{"formula": "ScInSe2", "sg": "R-3m", "xc": "r2SCAN meta-GGA", "cell volume (hexagonal axes, 12 atoms) [Å³]": 306.0, "volume per atom [Å³]": 25.50}
{"formula": "Mg2Sc6O", "sg": "Fm-3m", "xc": "MACE-MPA-0 (machine-learned potential)", "cell volume [Å³]": 760.0, "number of atoms in the cell": 36, "volume per atom [Å³]": 21.11}